Crystal; Space group; Case; Functional; Remark; Result
perovskite LaLuO3 (100) on top of rhombohedral NaTmS2 (10-14); -; -; r²SCAN+rVV10; -; "separation work 1.07 J/m^2; shortest interfacial contact distance 2.12 Å; interface dipole Δ -0.416 eV"
CaSb4Te7; No. 164; -; r²SCAN+rVV10; -; CBM effective mass 0.45 mₑ
As3Nb3PSb2Ta3; No. 5; under biaxial strain of -2.25% in the (001) plane; PET-MAD-S 1.6+D3(BJ) (machine-learned potential); -; "total energy per atom referenced to zero strain 23.14 meV/atom; mean in-plane stress σ∥ (positive = tensile) -9.525 GPa"
GaN/In0.125Al0.75Ga0.125N on a (0001) GaN substrate; -; -; HSE06+SOC; -; "conduction-band edge of In0.125Al0.75Ga0.125N above that of GaN 0.494 eV; computed energy gap of GaN 3.223 eV; computed energy gap of In0.125Al0.75Ga0.125N 4.084 eV"
HfSb; P213; -; r²SCAN; -; "transition temperature Tc calculated with μ* set to 0.10 0.00 K; transition temperature Tc calculated with μ* set to 0.16 0.00 K"
Co2VS3; P21/m; -; r²SCAN+rVV10; -; CBM effective mass 5.50 mₑ
Al3Cu2NiSc2Ti; No. 38; -; r²SCAN; -; "avg. Bader charge (Sc) 1.53 e; avg. Bader charge (Ti) 1.32 e; avg. Bader charge (Ni) -3.09 e; avg. Bader charge (Cu) -2.02 e; avg. Bader charge (Al) 0.92 e"
wurtzite GaN; P63mc; interstitial Ga; DD-RSH-CAM; further charges may be stable; "trap level Et − Ev (+3/+2) 2.53 eV; trap depth Ec − Et (+3/+2) 1.10 eV; trap level Et − Ev (+2/+1) 2.93 eV; trap depth Ec − Et (+2/+1) 0.70 eV; trap level Et − Ev (+1/0) 3.60 eV; trap depth Ec − Et (+1/0) 0.03 eV"
As3Be2PSi2; No. 5; Al_Be, in the growth limit that most favours this defect; r²SCAN with HSE06 band edges; -; formation energy (EF = Eg/2) 0.47 eV
trirutile F6Li2Ti; -; -; r²SCAN; -; "square root of the c-axis mean-square displacement (MSD) of Li at 298 K 0.116 Å; root-mean-square displacement of lithium perpendicular to the c axis at 298 K 0.134 Å; square root of the c-axis mean-square displacement (MSD) of Ti at 298 K 0.079 Å; root-mean-square displacement of titanium perpendicular to the c axis at 298 K 0.082 Å; square root of the c-axis mean-square displacement (MSD) of F at 298 K 0.106 Å; root-mean-square displacement of fluorine perpendicular to the c axis at 298 K 0.112 Å"
F2O6P2Ti; No. 164; hole-type charge carriers; HSE06+SOC; -; "900 K Seebeck coefficient when doped to 1e+18 carriers per cubic centimeter 736 uV/K; 900 K Seebeck coefficient when doped to 1e+19 carriers per cubic centimeter 537 uV/K; 900 K Seebeck coefficient when doped to 1e+20 carriers per cubic centimeter 339 uV/K; 900 K Seebeck coefficient when doped to 1e+21 carriers per cubic centimeter 145 uV/K"
LiAtO3; P63; -; r²SCAN shifted to the HSE06 gap; -; "ordinary refractive index at 589 nm 2.36; refractive index n in the crystallographic c direction at λ = 589 nm 2.18"
C3Ca2Mo2; No. 12; -; GGA-PBEsol; -; "G-modulus 59 GPa; elastic modulus 150 GPa"
AgBa4Ir; No. 15; -; r²SCAN; -; product of resistivity and electron mean free path along the least favourable axis 104 ×10⁻¹⁶ Ω m²
P4Sn3; No. 166; -; r²SCAN+rVV10; -; "first-neighbor distance r(P–P) 2.15 Å; dNN(Sn–P) 2.65 Å"
Br4MgMn; No. 10; -; r²SCAN+U+rVV10 shifted to the HSE06 gap; -; "refractive index n in the crystallographic c direction at λ = 589 nm 1.90; refractive index at 589 nm for light polarized along b 1.94; refractive index n along [100] at λ = 589 nm 1.94"